When triclinic Cs2 O5 S2 [P1, no. 1] is calculated with PBEsol, the mean electronic relative permittivity is 2.480 and the long-wavelength refractive index (mean over directions) is 1.575.

We ran r²SCAN on tetragonal Cu1 Ge1 Hf1 S1 Si2 Ta1 [P4/nmm, no. 129] and found that its net magnetic moment is 0.00 μB/atom.